paraelectric LiNbO3 (space group R-3c) was studied in PBE, where its unit cell volume (hexagonal axes, Z = 6) equals 325.7 Å³.
rocksalt BaTe was studied in PBE, where its unit cell volume (Z = 4) equals 353.6 Å³.
monoclinic MnFePt2Ni8 (space group C2/m, monoclinic) was studied in PBEsol, where its unit cell volume equals 275.9 Å³ and its number of atoms in the cell equals 24.
Within PBE, rhombohedral InAg4Cd2Sn (space group R-3m, rhombohedral) is found to have a unit cell volume (hexagonal axes, 24 atoms) of 496.7 Å³.